the RPA on a reaction (on r²SCAN's orbitals, with some energies from r²SCAN) predicts that Cu3NbO4 in I-42m (remark: from its rivals) has a mean voltage with Li down to 0.05 V by the RPA of 1.31 V.